First-principles data

At the r2SCAN with spin–orbit coupling level, CuAlZrS4 (space group Imma) (remark: The undoped crystal's own electrons and holes change the coefficient by 10 μV/K or more up to 10¹⁸ per cm³ at 300 K, up to 10¹⁹ at 600 K and up to 10²⁰ at 900 K, and the second set's often at heavier doping and lower temperature too. Those values, of which some even have their sign reversed, hang on the gap, and on giving electrons and holes the same relaxation time. r2SCAN usually makes a gap too narrow. HSE06 gives these bands a gap of 0.86 eV) shows a undoped conductivity over relaxation time (300 K) of 0.025 ×10¹⁸ per Ω m s, a undoped conductivity over relaxation time (600 K) of 0.57 ×10¹⁸ per Ω m s and a undoped conductivity over relaxation time (900 K) of 2.0 ×10¹⁸ per Ω m s.
According to r²SCAN, Sc4InSbN2 (space group P-6m2) has a width of hyperbolic range of 0.00 eV and a mean interband ε2 from 800 to 2500 nm of 39.
At the PET-OMAD-S+D3(BJ) (machine-learned potential) level, HfZrTiS6 (space group Cm) (+2.4% uniaxial strain along [010]) shows a lowest optical phonon at the zone centre (negative if imaginary) of 61.12 cm⁻¹.
At the r²SCAN level, Nb2InB3 (space group Cmcm) shows a density of 7.28 g/cm³, a cohesive energy of 6.23 eV/atom and a states at Fermi level of 0.31 per eV per atom.
At the r2SCAN+rVV10 level, Pt2VS6 (space group C2/m) (on the lattice of Pt2TaS6) shows a calculated band gap of 0.0 eV.
At the r²SCAN level, Ta4CSe5 (space group C2/m) shows a volume of 19 Å³/atom.
At the HSE06 with spin–orbit coupling level, n-type carriers in Ca3(AsO4)2 (space group R-3m) shows a Seebeck coefficient at 300 K (doping 1e+18 per cm³) of -384 μV/K, a Seebeck coefficient at 300 K (doping 1e+19 per cm³) of -194 μV/K and a Seebeck coefficient at 300 K (doping 1e+20 per cm³) of -60 μV/K.
According to r²SCAN, Mg4SSe2Te (space group Pmm2) (at 2 GPa) has a volume of 26 Å³/atom.
According to r²SCAN, W3Fe2Si3(21-30) surface (space group P63/mcm) has a surface energy of 2.2 J/m2.
At the r2SCAN+rVV10 level, a stack of two ScOI monolayers (remark: this method failed a lab check: normal stiffness) shows a normal stiffness of 37.8 GPa/nm.
According to r2SCAN+rVV10, orthorhombic InGaN2(110) [wurtzite (10-10)] on a tetragonal KrF2(112) substrate has a work of separation of 1.57 J/m², a shortest distance across of 1.86 Å and an interface dipole of -2.48 eV.
According to r2SCAN+rVV10, a stack of two ScPSe4 monolayers has a normal stiffness of 41.2 GPa/nm, a shear stiffness of 13.6 GPa/nm and a gap between the layers' outermost nuclei of 1.758 Å.
According to HSE06 with spin–orbit coupling, n-type carriers in CsIOF4 (space group Pnma) (remark: The electrons are so heavy that they may hop rather than move in bands, which the calculation assumes) has a highest power factor over relaxation time (300 K) of 7.8 ×10¹⁰ W/(m K² s), a highest power factor over relaxation time (600 K) of 10 ×10¹⁰ W/(m K² s) and a highest power factor over relaxation time (900 K) of 9.8 ×10¹⁰ W/(m K² s).
At the r2SCAN+rVV10 level, UH2I2Cl2 (space group C2/m) shows an energy above hull of 40 meV/atom, a cohesive energy of 3.44 eV/atom, a density of 4.43 g/cm³ and a formation energy with spin-orbit coupling of -1.123 eV/atom.
At the r2SCAN with spin–orbit coupling level, p-type carriers in Sr2ZrO4 (space group Pbam) shows a Seebeck coefficient at 600 K (doping 1e+18 per cm³) of 768 μV/K, a Seebeck coefficient at 600 K (doping 1e+19 per cm³) of 570 μV/K, a Seebeck coefficient at 600 K (doping 1e+20 per cm³) of 372 μV/K and a Seebeck coefficient at 600 K (doping 1e+21 per cm³) of 183 μV/K.
According to GGA-PBEsol, LiRuIn2 (space group Fm-3m) has a bulk modulus of 110 GPa.
At the r2SCAN with HSE06 band edges level, an In self-interstitial (In_{i}) in CrVO4-type InPO4 (space group Cmcm) (remark: further charges may be stable) shows a transition level above valence band (+3/+1) of 3.06 eV and a transition level below conduction band (+3/+1) of 1.40 eV.
At the PBEsol with spin–orbit coupling level, Cu2HfIn (space group Fm-3m) shows a highest phonon energy of 24 meV.
At the HISS level, Au2AgZn (space group P4/mmm) (at 9 GPa) shows a calculated band gap of 0.0 eV.
According to r2SCAN+rVV10 shifted to the HSE06 gap, LuInI6 (space group C2) has a calculated onset above band gap of 0.20 eV, an onset of direct absorption at 10 per μm of 2.75 eV, a direct absorption at 589 nm of 0.00 per μm and an efficiency of an ideal solar cell 0.5 μm thick by direct absorption of 9.9 %.
At the r2SCAN with HSE06 band edges level, F at the Se position (FSe) in CuZn2AlSe4 (space group I-42m) shows an emission width at 300 K (hole capture at charge -1) of 0.36 eV.
According to r2SCAN+rVV10, La2MgNiBi (space group P4/mmm) has a unscreened plasma energy of free electrons of 3.68 eV, a least unscreened plasma energy over polarisations of 2.34 eV, a lowest plasmon of 12.00 eV, a sunlight absorbed by an opaque piece of 50 %, a daylight through a 10 nm film of 23 % and a width of hyperbolic range of 0.00 eV.
At the GGA-PBEsol level, Al substituting for Ni (site 1 of 2) in La4Ni3O8 (space group Fmmm) (1 in 6) (remark: doubtful) shows a substitution energy of -2.7 eV.
At the r²SCAN level, the 119Sn nuclear gamma resonance (NGR) spectrum of Ca5Cu2Sn (space group I4/mcm) shows an isomer shift against CaSnO3 or SnO2 (Sn) of 1.85 mm/s, a quadrupole splitting (Sn) of -0.25 mm/s, a field gradient Vzz (Sn) of 2.99 ×10²¹ V/m² and a field gradient's asymmetry (Sn) of 0.00.
At the r²SCAN level, Al5O6(BO3) (space group Cmc21) (at 600 K) shows a frequency below which heat is carried in 100 nm grains (50%) of 110 cm-1 and a frequency below which heat is carried in 100 nm grains (90%) of 423 cm-1.
At the r2SCAN with spin–orbit coupling level, KPbPS4 (space group Pnma) shows a r2SCAN gap with the coupling of 2.54 eV.
According to PBEsol+D3, CaZn2SSe2 (space group I-4m2) has a mean electron mass of 0.19 m_e.
According to GW (G0W0@r2SCAN), corundum-type Lu2S3 has a calculated band gap of 4.1 eV. In the lab, it shows a band gap of 3.18 eV (corundum).
According to r²SCAN, Sc2Pd3In (space group P-3m1) (remark: metallic, and in good metals electrons carry most of the heat) has a bulk over shear modulus of 3.20, a longitudinal sound speed of 4.68 km/s, a transverse sound speed of 2.20 km/s, a mean sound speed of 2.47 km/s, a Debye temperature of 283 K and a minimum lattice thermal conductivity of 0.75 W/(m K).
According to r²SCAN, Mg4RhBi (space group C2/c) has an absorption of a small sphere in water (400 to 700 nm) of 13 μm²/μm³ and an absorption of a small sphere in water (700 to 1350 nm) of 5.3 μm²/μm³.
According to r2SCAN+rVV10, the 121Sb Mössbauer spectrum of SbPO2F6 (space group P-1) has an isomer shift against InSb (Sb) of 9.82 mm/s, a quadrupole coupling (Sb) of 3.06 mm/s, a field gradient Vzz (Sb) of -6.99 ×10²¹ V/m² and a field gradient's asymmetry (Sb) of 0.71.
According to HSE06, Nb at the Ti position (NbTi) in BaTi4O9 (space group Pmmn) (site 4e at 0.25 0.54 0.69) has a transition level above valence band (+1/0) of 4.01 eV, a transition level below conduction band (+1/0) of 0.46 eV, a transition level above valence band (0/-1) of 4.06 eV and a transition level below conduction band (0/-1) of 0.40 eV.